Calculated properties

HSE06 with spin–orbit coupling run on Zn0.125Cd0.875S0.5625Te0.4375/GaAs0.1875Sb0.8125 on InAs(110) (remark: this method failed a lab check: barrier for electrons) finished: barrier height for electrons going from Zn0.125Cd0.875S0.5625Te0.4375 to GaAs0.1875Sb0.8125 = 0.125 eV
HSE06 run on cubic Cd4TeSe3 in P-43m, fluorine at the tellurium position (remark: further charges may be stable) finished: ε(0/+1) − Ev = 1.41 eV, Ec − ε(0/+1) = 0.01 eV
r²SCAN run on orthorhombic TiW5 in Cmmm finished: DOS at EF with SOC = 0.47 per eV per atom, cohesive energy with SOC = 7.14 eV/atom
r²SCAN run on tetragonal Ga3Ge in I4/mmm finished: density of states at the Fermi energy = 0.37 per eV per atom
optB88-vdW run on In3GaAl4As8 in Pm, neutral As vacancy (site 8 of 8), 32-atom cell, from the pure elements (remark: doubtful: it includes the strain energy of another functional's geometry) finished: defect formation enthalpy ΔHf = 2.44 eV
r2SCAN with HSE06 band edges run on tetragonal Cu2InAlSe4 in I-42m, tin at the indium position finished: 300 K emission peak width (FWHM) for capture of a VBM hole by the 0 charge state = 0.28 eV
r²SCAN run on orthorhombic Y3Zn3Si2 in Cmcm finished: bulk modulus B = 81 GPa
r2SCAN+rVV10 with HSE06 band edges run on I-42d CuGaS2(110) on Fd-3m La2Zr2O7(110) finished: barrier height for holes going from CuGaS2 to La2Zr2O7 = 2.16 eV, barrier height for electrons going from La2Zr2O7 to CuGaS2 = -1.21 eV